Compound	Symmetry	Functional	Result
LaO(O₂)	Cmcm, no. 63	r²SCAN	unit cell volume (16 atoms) 215.4 Å³
Rh	Fm-3m	r²SCAN	unit cell volume (4 atoms) 55.86 Å³
ZrTiAl	Cmcm, no. 63	r²SCAN	unit cell volume (Z = 4) 223.8 Å³; volume per atom 18.65 Å³
LiLuNiGe	F4̄3m, no. 216	PET-OMat-S (machine-learned potential)	unit cell volume 238.4 Å³; number of formula units Z 4
YPt₂Si	Pnma, no. 62	r²SCAN	unit cell volume 279.0 Å³; number of formula units Z 4
Al6P5As	Pmm2	LDA	unit cell volume 246.3 Å³; number of formula units Z 1; volume per atom 20.53 Å³
ScZrIn2	P4/mmm	r²SCAN	unit cell volume 88.28 Å³; number of atoms in the cell 4; volume per atom 22.07 Å³
Tb₅Ag₂Sb	I4/mcm, no. 140	r2SCAN+rVV10	unit cell volume (32 atoms) 842.9 Å³
beta-Y₂Si₂O₇	C2/m, no. 12	PBEsol	unit cell volume 285.1 Å³; number of formula units Z 2; volume per atom 12.96 Å³
FeTe	P6₃/mmc, no. 194	r²SCAN	unit cell volume 79.95 Å³; number of atoms in the cell 4
Al₃B₈	P6/mmm, no. 191	r²SCAN	unit cell volume (Z = 1) 98.23 Å³
ScAu₂	I4/mmm, no. 139	r²SCAN	unit cell volume (6 atoms) 109.8 Å³